Calculated properties

When Ba5Sr2Ta3O15 in I4 is calculated with r²SCAN, the g(E_F) is 0.36 per eV per atom.
When La3Pt2Rh7 in R-3m is calculated with r²SCAN, the g(E_F) is 0.70 per eV per atom.
When PbTcO4 in P21/c is calculated with r²SCAN, the g(E_F) is 0.14 per eV per atom.
We ran r²SCAN on CaAg5Ga2 in Immm and found that its g(E_F) is 0.36 per eV per atom.